r2SCAN+rVV10 predicts that Cs2NpPuSe4 (P2/m) has an electron effective mass along b of 3.4 mₑ and an electron mass in a direction 3° away from the perpendicular to the b–c plane of 42 mₑ.
DFT-r2SCAN predicts that Ti2PdPt5 (Pbam) has an electric field gradient Vzz at Ti of -0.27 ×10²¹ V/m², an asymmetry parameter of the electric field gradient at Ti of 0.48, a Ti quadrupolar coupling magnitude of 1.64 MHz, a highest Ti NQR frequency of 0.343 MHz, an electric field gradient Vzz at Pd of -5.84 ×10²¹ V/m² and an asymmetry parameter of the electric field gradient at Pd of 0.03.
r2SCAN+rVV10 predicts that Tl4Al2SiTe2S5 (P-1) has a modulus of elasticity in shear of 6 GPa and a Young's modulus E of 16 GPa.
DFT-r2SCAN predicts that SrBe3O4 (P-62c) has a total (electronic + ionic) dielectric constant of 8.3.